KRbSe₅ (space group Cm) by r²SCAN+rVV10 → cell volume 410.2 Å³, number of formula units Z 2
Ga4AlN5 (space group R3m) by PET-MAD-S 1.6 (machine-learned potential) → cell volume (hexagonal axes) 335.6 Å³, number of formula units Z 3, volume per atom 11.19 Å³
SrNaBr₃ (space group R3̄) by r²SCAN+rVV10 → cell volume (hexagonal axes, Z = 6) 996.6 Å³
In₆PN₄Sb (space group P3m1) by PBEsol → cell volume (Z = 1) 232.6 Å³
RhCoMnSb (space group F4̄3m) by r2SCAN → cell volume (16 atoms) 234.7 Å³, volume per atom 14.67 Å³
Sr6HfO8 (space group Fm-3m) by r2SCAN → cell volume (Z = 4) 1040 Å³
In2GaAlAsP3 (space group Cm) by HSE06 → cell volume 376.9 Å³, number of formula units Z 2
Na2SrSiSe4 (space group I-42m) by WC → cell volume (Z = 2) 427.8 Å³
Ge₃N₄ (space group Cmmm) by r2SCAN → cell volume (14 atoms) 144.5 Å³, volume per atom 10.32 Å³
PbSnSi₂CGe₃ (space group Cm) by PBEsol → cell volume (Z = 2) 350.4 Å³
Ti2MoVSi4 (space group Pmmm) by PET-OMAD-S (machine-learned potential) → cell volume (Z = 1) 110.5 Å³
Al₂Li₃ (space group R3̄m) by vdW-DF3-opt2 → cell volume (hexagonal axes, Z = 3) 238.7 Å³
C11b Al₂Fe by optPBE-vdW → cell volume 77.14 Å³, number of formula units Z 2
TiSnSr₂O₆ (space group P4/mmm) by PBEsol → cell volume (10 atoms) 126.1 Å³, volume per atom 12.61 Å³
SnZnLa₆C₂ (space group P4/mmm) by SevenNet-l3i5 (machine-learned potential) → cell volume (Z = 1) 285.4 Å³, volume per atom 28.54 Å³
HgPb₂Br₆ (space group R3̄) by optB86b-vdW → cell volume (hexagonal axes) 894.8 Å³, number of atoms in the cell 27
BaAlGe (space group P-6m2) by PET-OMAD-S (machine-learned potential) → cell volume (3 atoms) 82.58 Å³
TlAlNi₃Y (space group Imma) by r2SCAN → cell volume 388.0 Å³, number of formula units Z 4, volume per atom 16.17 Å³
ReLi₄NaO₆ (space group C2) by SevenNet-0 (machine-learned potential) → cell volume 235.9 Å³, number of atoms in the cell 24, volume per atom 9.830 Å³
AgHg₃ (space group Cmmm) by r2SCAN → cell volume 178.7 Å³, number of formula units Z 2
double perovskite MoZnBa₂O₆ by MACE-MPA-0 (machine-learned potential) → cell volume (Z = 4) 557.2 Å³
HfSiC₂ (space group P4̄m2) by PET-OMAD-S (machine-learned potential) → cell volume (4 atoms) 51.69 Å³
ordered Al₀.₂₅In₀.₂₅Ga₀.₅As (space group Pm) by PET-MAD-S 1.6 (machine-learned potential) → cell volume 193.7 Å³, number of atoms in the cell 8
ordered Cd₀.₄Zn₀.₆S (space group C2) by Stillinger-Weber (force field) → cell volume 434.1 Å³, number of atoms in the cell 20
Ti₂ON (space group P4/mmm) by r2SCAN → cell volume (Z = 1) 38.20 Å³, volume per atom 9.550 Å³
W₄Nb (space group I4/mmm) by PBEsol → cell volume (10 atoms) 160.3 Å³
Al₃PtTa₂ (space group P6₃/mmc) by PBEsol → cell volume (12 atoms) 183.1 Å³
C₁₄H₈S₂ (space group P2₁/c) by SevenNet-l3i5+D3(BJ) (machine-learned potential) → cell volume (Z = 2) 540.0 Å³
LiGaAsCl (space group I212121) by PET-MAD-S 1.6 (machine-learned potential) → cell volume 363.9 Å³, number of formula units Z 4
BeZnSi2As4 (space group C2) by r2SCAN → cell volume 970.0 Å³, number of atoms in the cell 48, volume per atom 20.21 Å³
ScCsS₂ (space group R3m) by r²SCAN+rVV10+SOC → cell volume (hexagonal axes) 306.6 Å³, number of formula units Z 3
ordered Mg₀.₂₅Cd₀.₇₅S (space group P4̄3m) by HSE06 → cell volume 198.0 Å³, number of atoms in the cell 8